Simulation summary

At the PBE level, SiTa (Cmmm) shows a unit-cell volume of 63.32 Å³, a number of atoms in the cell of 4 and a volume per atom of 15.83 Å³.
According to LDA, wurtz-stannite copper zinc germanium selenide has a unit cell volume of 337.7 Å³ and a number of formula units Z of 2.
According to optB88-vdW, ordered CsBa₀.₅Sr₀.₅Bi (P4̄m2) has a volume of the unit cell of 322.6 Å³ and a number of atoms in the cell of 6.
At the r2SCAN level, Ni₃ScSi₂ (C2/m) shows a unit-cell volume of 467.6 Å³ and a number of atoms in the cell of 36.
According to MACE-MPA-0 (machine-learned potential), Ge₃PtS₇Zr (I4mm) has a volume of the conventional unit cell (24 atoms) of 561.1 Å³.
According to r2SCAN, Li3NbO4 (Cmcm) has a unit cell volume of 374.4 Å³, a number of formula units Z of 4 and a volume per atom of 11.70 Å³.
According to vdW-DF3-opt1, Cu₃Pt₂ (R3̄m) has a cell volume V (hexagonal axes, Z = 3) of 197.3 Å³.
According to CHGNet 0.3.0 (machine-learned potential), Nowotny–Juza lithium zinc phosphide has a unit cell volume of 188.4 Å³ and a number of formula units Z of 4.